Calculated properties

| compound | symmetry | functional | result |
|---|---|---|---|
| MoO₄Ta | P2/c | r2SCAN | unit cell volume (12 atoms) 140.2 Å³; volume per atom 11.68 Å³ |
| ReTe₂ | P6₃/mmc | rev-vdW-DF2 | unit cell volume 156.3 Å³; number of atoms in the cell 6 |
| Fe₄Mn₃Pd | Fmmm | r2SCAN | cell volume (Z = 4) 429.1 Å³ |
| AcO₂PrTe | P4/nmm | r2SCAN | volume of the conventional unit cell (Z = 2) 233.1 Å³ |
| Co₂NiO₆Sr | C2/m | r2SCAN+U | volume of the conventional unit cell (20 atoms) 236.6 Å³ |
| α-NaO₃V | - | PET-MAD-S 1.6 (machine-learned potential) | conventional cell volume 552.8 Å³; number of formula units Z 8 |
| ordered Hf₀.₇₅Ti₀.₂₅N | Imm2 | LDA | volume of the conventional unit cell 170.8 Å³; number of atoms in the cell 16 |
| GaNbO₃ | P2₁/c | r2SCAN | volume of the unit cell 527.6 Å³; number of atoms in the cell 40; volume per atom 13.19 Å³ |
| Ba₂CsF₁₁Mn₂ | I4/mmm | r2SCAN+U | volume of the unit cell (32 atoms) 552.3 Å³ |
| CaTiCl5 | C2/c | MACE-MPA-0 (machine-learned potential) | cell volume 759.5 Å³; number of formula units Z 4 |
| Ru₆ScZr₅ | Cmmm | r2SCAN | cell volume (Z = 2) 411.8 Å³; volume per atom 17.16 Å³ |
| C₃NZr₄ | Pm3̄m | PBE | conventional cell volume 102.5 Å³; number of formula units Z 1; volume per atom 12.82 Å³ |
| ordered Al₀.₂₅In₀.₇₅Te | Pm3̄m | PET-OMAD-S (machine-learned potential) | cell volume V 223.7 Å³; number of atoms in the cell 8; volume per atom 27.96 Å³ |
| Pd₈Ta | I4/mmm | EAM (force field) | volume of the conventional unit cell 272.7 Å³; number of formula units Z 2 |
| AlGaIn₃N₅ | R3m | HISS | cell volume V (hexagonal axes) 399.8 Å³; number of formula units Z 3 |
| PS₃Sn | P2₁/c | MACE-MPA-0 (machine-learned potential) | volume of the unit cell (Z = 4) 493.6 Å³ |